crystal, space group, method, distance to the convex hull [meV atom⁻¹], energy of cohesion [eV atom⁻¹], density ρ [g/cm^3], formation energy E_f calculated with spin–orbit coupling (SOC) [eV atom⁻¹]
orthorhombic Tl2CaCl4, Pbca, r2SCAN+rVV10, 42, 3.61, 4.49, -1.817
Tl2Hg2PtBr8, C2/m, r2SCAN+rVV10, 16, 2.49, 6.99, -0.591